First-principles data

Within DFT (PBE), CsCl-type MnHg (#221) is found to have a cell volume (2 atoms) of 36.24 Å³ and a volume per atom of 18.12 Å³. Within r2SCAN meta-GGA, Sc$_{3}$AsSe$_{2}$ (#71) is found to have a unit-cell volume of 245.5 Å³ and a number of formula units Z of 2. Within CAM-B3LYP, Hg₆CdSeTeS₅ (Cm) is found to have a cell volume V of 777.9 Å³ and a number of atoms in the cell of 28. Co$_{5}$Ni (#65) was studied in r2SCAN meta-GGA, where its cell volume equals 129.1 Å³ and its number of formula units Z equals 2. Within r2SCAN+rVV10, LaIrRhPt$_{3}$ (#74) is found to have a cell volume of 431.6 Å³ and a number of atoms in the cell of 24. NbSn2Se6 (C2/m) was studied in HSE06+D3(BJ), where its unit-cell volume (18 atoms) equals 425.4 Å³. strontium metaniobate (#14) was studied in r2SCAN meta-GGA, where its volume of the conventional unit cell (36 atoms) equals 477.4 Å³ and its volume per atom equals 13.26 Å³. Within r2SCAN meta-GGA, In$_{4}$AsSb$_{3}$ (#115) is found to have a cell volume of 268.2 Å³, a number of formula units Z of 1 and a volume per atom of 33.52 Å³. Within DFT (PBEsol), Mg$_{2}$SnSiO$_{6}$ (#146) is found to have a volume of the unit cell (hexagonal axes) of 300.1 Å³ and a number of atoms in the cell of 30. Within MACE-MPA-0 (machine-learned potential), zirconium silicate (#186) is found to have a unit cell volume of 290.0 Å³ and a number of formula units Z of 2. Within DFT (PBEsol), CaRu$_{2}$S$_{5}$O (#8) is found to have a unit cell volume (Z = 2) of 288.5 Å³ and a volume per atom of 16.03 Å³. Within r2SCAN meta-GGA, Ru4GeSi3 (R3) is found to have a unit cell volume (hexagonal axes) of 320.9 Å³ and a number of formula units Z of 3. BaSrSc4O8 (P-31m) was studied in HSE06 hybrid DFT, where its conventional cell volume equals 234.4 Å³, its number of atoms in the cell equals 14 and its volume per atom equals 16.75 Å³. Pd$_{3}$Cu$_{21}$Ag$_{2}$Au$_{10}$ (#12) was studied in r2SCAN meta-GGA, where its unit cell volume (72 atoms) equals 994.3 Å³. TiTa$_{2}$Mo$_{5}$ (#139) was studied in r2SCAN meta-GGA, where its unit-cell volume equals 259.0 Å³ and its number of atoms in the cell equals 16. NbW$_{3}$ (#225) was studied in PET-MAD-S 1.6 (machine-learned potential), where its volume of the conventional unit cell equals 263.0 Å³, its number of formula units Z equals 4 and its volume per atom equals 16.44 Å³. Ag$_{2}$GaBSe$_{4}$ (#82) was studied in DFT (PBEsol), where its unit-cell volume equals 342.4 Å³ and its number of formula units Z equals 2. Within r2SCAN+rVV10, LiMn$_{2}$I$_{6}$ (#162) is found to have a unit cell volume of 291.9 Å³ and a number of formula units Z of 1. Ba1 Cl1 N2 Sr1 (P1̄, No. 2) was studied in r2SCAN-L, where its unit cell volume equals 215.6 Å³ and its number of atoms in the cell equals 10. Within r2SCAN+rVV10, AgBiTe (#12) is found to have a volume of the unit cell of 355.4 Å³ and a number of formula units Z of 4. Within PET-MAD-S 1.6 (machine-learned potential), TaTiN$_{2}$ (#31) is found to have a unit-cell volume of 98.84 Å³, a number of formula units Z of 2 and a volume per atom of 12.35 Å³. Within DFT (PBE), Cu$_{5}$Al$_{3}$ (#187) is found to have a cell volume V of 110.1 Å³, a number of atoms in the cell of 8 and a volume per atom of 13.76 Å³. Zn$_{5}$Se$_{3}$Te$_{2}$ (#44) was studied in Stillinger-Weber (force field), where its cell volume V equals 501.9 Å³, its number of formula units Z equals 2 and its volume per atom equals 25.09 Å³. Within DFT (PBE), Ti$_{2}$HfC$_{3}$ (#139) is found to have a volume of the conventional unit cell (12 atoms) of 132.9 Å³ and a volume per atom of 11.07 Å³.